{"formula": "LiTlNpI6", "sg": "P-31c", "xc": "r²SCAN+U", "formation energy relative to the convex hull [meV/atom]": 33, "volumetric mass density [g/cm^3]": 5.12}
{"formula": "USbS4", "sg": "C2/m", "xc": "r²SCAN+rVV10", "formation energy relative to the convex hull [meV/atom]": 74, "cohesive energy per atom [eV atom⁻¹]": 4.50, "volumetric mass density [g/cm^3]": 5.18, "ΔE_f with SOC [eV atom⁻¹]": -0.990}
{"formula": "Na4FeAl3O8", "sg": "P1", "xc": "r²SCAN+U", "formation energy relative to the convex hull [meV/atom]": 15, "volumetric mass density [g/cm^3]": 2.93}
{"formula": "Pu4MoO10", "sg": "R-3m", "xc": "DFT-r2SCAN", "formation energy relative to the convex hull [meV/atom]": 68, "cohesive energy per atom [eV atom⁻¹]": 6.35, "volumetric mass density [g/cm^3]": 10.92}
{"formula": "C7H5FN3S4", "sg": "P-421m", "xc": "r²SCAN+rVV10", "formation energy relative to the convex hull [meV/atom]": 313, "cohesive energy per atom [eV atom⁻¹]": 4.67, "volumetric mass density [g/cm^3]": 1.91}
{"formula": "Li2Mo4O13", "sg": "P-1", "xc": "DFT-r2SCAN", "formation energy relative to the convex hull [meV/atom]": 9, "cohesive energy per atom [eV atom⁻¹]": 5.45, "volumetric mass density [g/cm^3]": 4.00}
{"formula": "CeCrSbO6", "sg": "P-31c", "xc": "r²SCAN+U", "formation energy relative to the convex hull [meV/atom]": 40, "volumetric mass density [g/cm^3]": 6.04}
{"formula": "CsBiBeCl6", "sg": "P3", "xc": "r²SCAN+rVV10", "formation energy relative to the convex hull [meV/atom]": 86, "cohesive energy per atom [eV atom⁻¹]": 3.28, "volumetric mass density [g/cm^3]": 3.51, "ΔE_f with SOC [eV atom⁻¹]": -1.568}
{"formula": "K4Au2SbP", "sg": "Amm2", "xc": "r²SCAN+rVV10", "formation energy relative to the convex hull [meV/atom]": 7, "cohesive energy per atom [eV atom⁻¹]": 2.78, "volumetric mass density [g/cm^3]": 4.82, "ΔE_f with SOC [eV atom⁻¹]": -0.569}
{"formula": "Y5Ni2Au", "sg": "I4/mcm", "xc": "DFT-r2SCAN", "formation energy relative to the convex hull [meV/atom]": 29, "cohesive energy per atom [eV atom⁻¹]": 4.59, "volumetric mass density [g/cm^3]": 6.69, "ΔE_f with SOC [eV atom⁻¹]": -0.442}
{"formula": "KTl2UBr6", "sg": "R3", "xc": "r²SCAN+U", "formation energy relative to the convex hull [meV/atom]": 35, "volumetric mass density [g/cm^3]": 4.82}
{"formula": "Ba2Gd2O5", "sg": "P4mm", "xc": "DFT-r2SCAN", "formation energy relative to the convex hull [meV/atom]": 105, "cohesive energy per atom [eV atom⁻¹]": 6.14, "volumetric mass density [g/cm^3]": 6.52}